Simulation summary

SrGaSnH (space group P3m1) by HSE06 → calculated band gap 0.90 eV